| Crystal | Space group | lab value | Theory | Remark | Result |
|---|---|---|---|---|---|
| RbPdH2F8 | P-1 | - | r2SCAN shifted to the HSE06 gap | - | refractive index at long wavelengths 1.85; electronic permittivity 3.42; birefringence at long wavelengths 0.470; birefringence at 589 nm 1.163; onset of direct absorption at 1 per μm 1.76 eV; theoretical onset above band gap 0.10 eV |
| Na4AgAuAs2 | C2/m | - | r2SCAN shifted to the HSE06 gap | - | refractive index at long wavelengths 3.27; electronic permittivity 10.7; refractive index at 589 nm 3.13; birefringence at long wavelengths 1.131; birefringence at 589 nm 1.975; onset of direct absorption at 1 per μm 1.31 eV |
| Mg6Ge2Si | Immm, no. 71 | - | r2SCAN shifted to the HSE06 gap | - | refractive index at long wavelengths 3.61; electronic permittivity 13.1; refractive index at 589 nm 4.74; birefringence at long wavelengths 0.002; birefringence at 589 nm 0.015; onset of direct absorption at 1 per μm 2.08 eV |
| LiAlSi2O6·H2O | P1, no. 1 | LiAlSi2O6(H2O) (bikitaite): refractive index = 1.522 (single crystal, at 589 nm, greatest principal value) | r2SCAN shifted to the HSE06 gap | - | refractive index at long wavelengths 1.50; electronic permittivity 2.25; refractive index at 589 nm 1.51; birefringence at long wavelengths 0.016; birefringence at 589 nm 0.016; Abbe number 84 |
| C6H6KNaO7 | P-1 | - | r2SCAN+rVV10 shifted to the HSE06 gap | - | refractive index at long wavelengths 1.56; electronic permittivity 2.45; refractive index at 589 nm 1.58; birefringence at long wavelengths 0.073; birefringence at 589 nm 0.077; Abbe number 64 |
| ZnLi3NaTeO6 | C2, no. 5 | - | r2SCAN shifted to the HSE06 gap | - | refractive index at long wavelengths 1.77; electronic permittivity 3.14; refractive index at 589 nm 1.79; birefringence at long wavelengths 0.033; birefringence at 589 nm 0.035; Abbe number 50 |
| elpasolite HoKRb2F6 | Fm-3m, no. 225 | - | r2SCAN shifted to the HSE06 gap | 4f levels left out | refractive index at long wavelengths 1.41; electronic permittivity 1.99; refractive index at 589 nm 1.42; Abbe number 97; onset of direct absorption at 1 per μm 8.29 eV; theoretical onset above band gap 0.04 eV |
| UCa2Tl3S6 | C2/m, no. 12 | - | r2SCAN+rVV10 shifted to the HSE06 gap | - | refractive index at long wavelengths 2.52; electronic permittivity 6.33; refractive index at 589 nm 2.70; birefringence at long wavelengths 0.118; birefringence at 589 nm 0.142; onset of direct absorption at 1 per μm 2.83 eV |